Crystal, Space group, System, Functional, Remark, Result
orthorhombic Si₂N₂O(110) on tetragonal Ca₃BN₃(110), -, -, r2SCAN+rVV10 with HSE06 band edges, -, hole barrier from Si₂N₂O into Ca₃BN₃ -2.75 eV; electron barrier from Ca₃BN₃ into Si₂N₂O 2.61 eV
Ag₁₂Al₆Ga, R3̄, -, r2SCAN, -, "lightness (L*) 88; CIELAB a* (+ red, − green) 1; colour coordinate b* 3; metric chroma C*ab 3"
Ba₅N₆Ti₂, P1̄, -, r2SCAN, -, C45 6.3 GPa; C46 -5.6 GPa; C56 1.9 GPa
Mn4S3Se, Cm, on the lattice of Cd4S3Se, HISS, -, largest on-site spin moment 4.666 Bohr magnetons
SrSnTeO6, P312, -, HSE06, -, magnetization M 0.00 Bohr magnetons per atom
Ge₂O₆Ti, P4₂/mnm, -, "MPB, on r2SCAN with the gap of HSE06", -, minimum wavelength for anomalous GVD in a waveguide 614 nm
CrB-type GeSr, -, "(001) slab, terminated by a half layer of GeSr, with GeSr beneath", r2SCAN, -, outward relaxation of surface Sr atoms relative to the slab center -0.01 angstrom; outward relaxation of surface Ge atoms relative to the slab center -0.15 angstrom
SrTa2S4O2, C2, -, rMS-RPBEl, doubtful, conduction-band effective mass 1.57 mₑ